First-principles data

At the r2SCAN+rVV10 level, Fm-3m Au(110) deposited on Pnma Bi2S3(100) shows a shortest distance across of 2.48 Å.

At the r2SCAN+rVV10 level, Cmcm TiSi2(010) deposited on Pa-3 FeS2(100) shows a shortest distance across of 2.33 Å and an interface dipole of -0.42 eV.

At the r2SCAN+rVV10 level, Fm-3m CoSi2(110) deposited on F-43m InAs(110) shows a shortest distance across of 2.37 Å and an interface dipole of 0.47 eV.

According to r2SCAN+rVV10, Pm-3m LaPb3(110) on P63mc AlN(11-20) has a shortest distance across of 2.50 Å and an interface dipole of -0.452 eV.

At the r2SCAN+rVV10 level, Fm-3m LaS(100) deposited on I4/mcm Ba3TiS5(001) shows a shortest distance across of 2.76 Å and an interface dipole of -0.762 eV.

According to r2SCAN+rVV10, Pm-3n Nb3Au(100) deposited on I4_1/amd TiO2(112) has a shortest distance across of 2.04 Å and an interface dipole of -1.42 eV.

At the r2SCAN+rVV10 level, P4/mmm BaNb7O9(001) deposited on P6_3/mmc InSe(0001) shows a shortest distance across of 3.23 Å and an interface dipole of -2.95 eV.

According to r2SCAN+rVV10, P6/mmm TaB2(10-11) deposited on P2_1/c SrBiO3(10-1) has a shortest distance across of 1.39 Å and an interface dipole of 0.99 eV.

According to r2SCAN+rVV10, I4/m Ta4N5(001) deposited on Fm-3m SrS(100) has a shortest distance across of 2.76 Å and an interface dipole of 0.615 eV.

According to r2SCAN+rVV10, P-43m Cu3TaSe4(100) deposited on Pa-3 FeS2(100) has a shortest distance across of 2.31 Å.

At the r2SCAN+rVV10 level, P-4m2 AlInAs2(001) [zincblende (100)] deposited on I-42d CdSnP2(100), coincidence cell 3 shows a shortest distance across of 2.34 Å.

According to r2SCAN+rVV10, P-62m TaN(11-20) deposited on Pm-3m BaSnO3(100) has a shortest distance across of 2.09 Å.

According to r2SCAN+rVV10, Pnma Ni3B(011) deposited on R-3m RbTmO2(10-14) has a shortest distance across of 1.91 Å and an interface dipole of 3.11 eV.

According to r2SCAN+rVV10, Pm-3m TmAu(111) deposited on P-3m1 CaMg2Sb2(10-11) has a shortest distance across of 2.67 Å and an interface dipole of -0.26 eV.

At the r2SCAN+rVV10 level, Fm-3m Pt(111) deposited on P-62m CaAgP(10-10) shows a shortest distance across of 2.30 Å and an interface dipole of 2.26 eV.

According to r2SCAN+rVV10, Pm-3m HoRh(110) on F-43m AlP(110) has a shortest distance across of 2.40 Å and an interface dipole of -0.69 eV.

According to r2SCAN+rVV10, C2/c CaGa4O7(110) deposited on Fd-3m C(100) has a shortest distance across of 1.40 Å.

At the r2SCAN+rVV10 level, Fd-3m YPt2(100) deposited on P6_3/mmc LaSeF(10-10) shows a shortest distance across of 2.14 Å and an interface dipole of 0.83 eV.

At the r2SCAN+rVV10 level, Pa-3 PdAs2(100) on F-43m HfPdSn(100) shows a shortest distance across of 2.56 Å and an interface dipole of 0.95 eV.

According to r2SCAN+rVV10, Fm-3m Ca(111) on I41/amd HfSiO4(101), fit 3 has a shortest distance across of 2.23 Å and an interface dipole of 1.17 eV.

According to r2SCAN+rVV10, Pnma Ba3GeO(010) deposited on R-3c LaAlO3(01-12) has a shortest distance across of 1.82 Å.

At the r2SCAN+rVV10 level, Fm-3m Pt(100) on Fm-3m CaS(100) shows a shortest distance across of 2.38 Å and an interface dipole of 2.45 eV.

At the r2SCAN+rVV10 level, P6_3/mmc Hf(10-10) deposited on Pna2_1 ZnGeN2(100) shows a shortest distance across of 1.98 Å and an interface dipole of -0.62 eV.

According to r2SCAN+rVV10, Pm-3m SrTiO3(100) on P-4m2 Si3Ge(110) [diamond structure (100)], fit 2 has a shortest distance across of 1.65 Å and an interface dipole of -0.807 eV.